{"formula": "lithium fluorosulfonate", "sg": "C2/m", "xc": "SevenNet-l3i5+D3(BJ) (machine-learned potential)", "unit cell volume [Å³]": 308.6, "number of atoms in the cell": 24}
{"formula": "In2Ga4PSb5", "sg": "P3m1", "xc": "r2SCAN+SOC", "unit cell volume [Å³]": 351.9, "number of atoms in the cell": 12}
{"formula": "Na2ZnTe2", "sg": "Ibam", "xc": "r²SCAN", "unit cell volume [Å³]": 578.6, "number of atoms in the cell": 20}
{"formula": "HfNb2Al4", "sg": "I4/mmm", "xc": "r²SCAN", "unit cell volume (14 atoms) [Å³]": 242.6}
{"formula": "VPdAu", "sg": "Imm2", "xc": "r²SCAN", "unit cell volume [Å³]": 92.88, "number of atoms in the cell": 6}
{"formula": "K2MgCrF6", "sg": "P4_2/mmc", "xc": "r2SCAN+U", "unit cell volume (40 atoms) [Å³]": 543.2}
{"formula": "MnPd", "sg": "Cmmm", "xc": "r²SCAN", "remark": "not the ground state", "unit cell volume (Z = 6) [Å³]": 180.8}
{"formula": "Ni5Sb", "sg": "Cmmm", "xc": "HSE", "unit cell volume (Z = 2) [Å³]": 141.1}
{"formula": "Sn4S5Se3", "sg": "P3m1", "xc": "PBE+D3(BJ)", "unit cell volume [Å³]": 283.6, "number of formula units Z": 1}
{"formula": "Mg2ZnCdS3Se", "sg": "Amm2", "xc": "WC", "unit cell volume [Å³]": 367.8, "number of formula units Z": 2, "volume per atom [Å³]": 22.99}
{"formula": "Yb5Rh4Ge10", "sg": "P4/mbm", "xc": "r²SCAN", "unit cell volume (Z = 2) [Å³]": 720.1}
{"formula": "ThPtGe", "sg": "P63/mmc", "xc": "r²SCAN", "unit cell volume (Z = 2) [Å³]": 131.2, "volume per atom [Å³]": 21.86}